First-principles data

orthorhombic Y2Se2Te (No. 71)
functional: PET-OMAD-S (machine-learned potential)
lowest optical phonon frequency at Γ (imaginary shown as negative): 33.87 1/cm
coefficient of linear expansion at 300 K averaged over the three principal axes: 8.591 ppm/K
thermodynamic Grüneisen parameter γ_th at 300 K: 0.748
C_p at 300 K: 121.10 J/(mol K)
third-law entropy at 298.15 K: 210.35 J/(mol K)

Y3Sc (Pmmn)
functional: r2SCAN
E_above_hull: 24 meV atom⁻¹
cohesive energy E_c: 4.07 eV/atom
N(E_F): 0.87 per eV per atom
unenhanced Sommerfeld coefficient γ: 8.24 mJ/(mol K²)
mass per unit volume: 4.11 g cm⁻³

tetragonal LaCo2Ge2 (No. 139)
functional: PBEsol+DMFT
electronic heat capacity coefficient: 12.550 mJ/(mol K²)

Co2PtAl3, slab model of the (110) surface, roughly 8 angstroms thick, using the ordered phase's crystallographic axes, outermost aluminum atoms replaced by ruthenium
functional: PBEsol+DMFT
electronic heat capacity coefficient: 65.64 mJ/(mol K²)